DFT results

FeGaSbO6 (C2/c) | r2SCAN+U | effective hole mass along a direction tilted 19° from the normal to the a–b plane 1.6 m_e | hole effective mass along the b axis 2.1 m_e | hole effective mass mh* at 19° from [100] 5.2 m_e
NaLiRuO3 (No. 12) | r²SCAN | hole mass 4° off the bc-plane normal 7.3 m_e | hole effective mass along the b axis 29 m_e | hole effective mass at 4 degrees from the crystallographic c direction 35 m_e
Tl3Bi3NpSe8 (No. 166) | r2SCAN+rVV10 | basal-plane hole effective mass 0.40 m_e | effective hole mass along the crystallographic c axis 0.67 m_e
FrCoF6 (No. 2) | r2SCAN+U | hole effective mass at 12° from [111] 2.9 m_e | hole effective mass at 15° from [01−1] 7.0 m_e | hole effective mass at 18° from [1−10] 19 m_e
BaSF (No. 12) | r²SCAN | hole effective mass along the b axis 1.2 m_e | hole effective mass mh* at 7° from [100] 19 m_e
Ni2FeV3(PO4)6 (No. 1) | r2SCAN+U | hole effective mass at 16° from [1−1−1] 32 m_e